K2CaSn2S4 (C2/m)
functional: WC
mean electron mass: 0.42 m_e

Rb3Tb3ZrS8 (R-3m)
functional: r2SCAN+rVV10
mean electron mass: 0.73 m_e

lead metaniobate (C2/m)
functional: DFT-PBEsol
mean electron mass: 0.94 m_e

K2HfS3 (Cmcm)
functional: r2SCAN+rVV10
mean electron mass: 0.68 m_e

Cu2CdSiSe4 (I-42m)
functional: DFT-r2SCAN
mean electron mass: 0.12 m_e

Ba4Ca2SnGeTe8 (C2/m), +1.5% shear strain between [001] and [010]
functional: DFT-PBEsol
mean electron mass: 0.40 m_e

ordered K0.5Li0.5NbS3 (R3)
functional: DFT-r2SCAN
mean electron mass: 1.24 m_e

K3Mn2Br2F5 (I4/mmm)
functional: r2SCAN+U
mean electron mass: 0.48 m_e

C15H13Cl2N5Zn (C2/c)
functional: r2SCAN+rVV10
mean electron mass: 7.30 m_e

C11H9NO4 (P-1)
functional: r2SCAN+rVV10
mean electron mass: 2.80 m_e

Tl3CrNp2S6 (C2/m)
functional: DFT-r2SCAN
mean electron mass: 2.70 m_e

CsHgSbCl6 (P312)
functional: r2SCAN+rVV10
mean electron mass: 1.40 m_e